Computed values

Formula	Symmetry	Method	Result
rhombohedral Mg2CdHg3O6	R3	MACE-MPA-0 (machine-learned potential)	unit cell volume (hexagonal axes, Z = 3) 573.1 Å³
cubic LiCaIrH6	F-43m	r²SCAN	unit cell volume 343.3 Å³; number of atoms in the cell 36
tetragonal YScSn	P4/nmm	vdW-DF-cx	unit cell volume (6 atoms) 153.6 Å³
trigonal NiCoIn	P3m1	LDA	unit cell volume 77.64 Å³; number of atoms in the cell 6; volume per atom 12.94 Å³
Na2GeTeO6	R-3	r²SCAN	unit cell volume (hexagonal axes, Z = 3) 312.8 Å³
scheelite-type hafnium germanate	-	r²SCAN+rVV10	unit cell volume 246.2 Å³; number of formula units Z 4; volume per atom 10.26 Å³
orthorhombic SiS2 (silicon disulfide)	C2221	HSE	unit cell volume (24 atoms) 580.5 Å³
tetragonal LuAgSe2	I41/amd	r²SCAN+rVV10	unit cell volume 369.6 Å³; number of atoms in the cell 16
trigonal ordered Ga0.75Al0.25N	P3m1	GFN1-xTB (tight binding)	unit cell volume (8 atoms) 102.5 Å³
triclinic CuO (cupric oxide)	P-1	r²SCAN+U+rVV10	unit cell volume 358.6 Å³; number of atoms in the cell 36
trigonal In6N5P	P3m1	r²SCAN	unit cell volume (12 atoms) 204.7 Å³
tetragonal Cr4IrRh3	I4/mmm	PET-OMat-S (machine-learned potential)	unit cell volume (16 atoms) 206.8 Å³; volume per atom 12.92 Å³